{"formula": "monoclinic LiO8Sb3", "sg": "P2_1/c", "xc": "r2SCAN meta-GGA", "unit-cell volume (24 atoms) [Å³]": 271.7}
{"formula": "tetragonal Ba2O6SnZr", "sg": "P4/mmm", "xc": "SevenNet-0 (machine-learned potential)", "conventional cell volume [Å³]": 150.5, "number of formula units Z": 1}
{"formula": "cubic AuInZr", "sg": "F-43m", "xc": "PET-OMAD-S (machine-learned potential)", "volume of the unit cell [Å³]": 264.6, "number of atoms in the cell": 12, "volume per atom [Å³]": 22.05}
{"formula": "La3Cu4Ge4", "sg": "I-43m", "xc": "DFT (PBEsol)", "unit cell volume [Å³]": 431.0, "number of formula units Z": 2}
{"formula": "ordered Hf0.5Zr0.5O2", "sg": "Cmmm", "xc": "r2SCAN meta-GGA", "unit cell volume [Å³]": 151.7, "number of atoms in the cell": 12}
{"formula": "monoclinic HHoS2", "sg": "P2_1/m", "xc": "r2SCAN meta-GGA", "volume of the conventional unit cell [Å³]": 150.2, "number of formula units Z": 2}
{"formula": "Ir6Al5Si", "sg": "Cmmm", "xc": "HSE06 hybrid DFT", "unit cell volume [Å³]": 318.3, "number of formula units Z": 2}
{"formula": "Ba3Ca3AlBiO2", "sg": "P-4m2", "xc": "r2SCAN meta-GGA", "cell volume [Å³]": 275.8, "number of formula units Z": 1, "volume per atom [Å³]": 27.58}
{"formula": "HfTi4N5", "sg": "C2/m", "xc": "DFT (PBEsol)", "conventional cell volume [Å³]": 195.4, "number of formula units Z": 2}
{"formula": "Y2CI", "sg": "P63/mmc", "xc": "DFT (PBE)", "volume of the unit cell (Z = 2) [Å³]": 181.8}
{"formula": "SrMnSbF", "sg": "P4/nmm", "xc": "r2SCAN meta-GGA", "unit cell volume (Z = 2) [Å³]": 176.9}
{"formula": "monoclinic Al2GaGdO6", "sg": "Cm", "xc": "DFT (PBEsol)", "unit-cell volume (Z = 2) [Å³]": 231.7}
{"formula": "monoclinic IrNi5", "sg": "C2/m", "xc": "r2SCAN meta-GGA", "conventional cell volume [Å³]": 135.5, "number of atoms in the cell": 12}
{"formula": "HfCrP", "sg": "P-62m", "xc": "PET-OMat-S (machine-learned potential)", "cell volume [Å³]": 128.5, "number of formula units Z": 3}
{"formula": "Zn3MoN4", "sg": "Pmn21", "xc": "r2SCAN meta-GGA", "unit cell volume [Å³]": 193.6, "number of atoms in the cell": 16, "volume per atom [Å³]": 12.10}
{"formula": "tetragonal ClIn3O4", "sg": "P4/mmm", "xc": "DFT (PBE)", "volume of the conventional unit cell [Å³]": 131.3, "number of atoms in the cell": 8}